* Ca2Ir2Ge [C2/c]: r2SCAN meta-GGA g(E_F) 0.18 per eV per atom
* Ni3Pd13Te2 [#150]: r2SCAN meta-GGA rigidity modulus 34 GPa, E 95 GPa